First-principles data

[DFT-PBEsol] CoNiCu4Al4 [Cm], +1% uniaxial strain along [001], other dimensions held: density of electronic states g(E) within roughly 0.2 eV on either side of the Fermi level = 0.538 states/eV per atom, E_strain = 0.709 meV per atom, σ_uniaxial (tensile > 0) = 1.930 GPa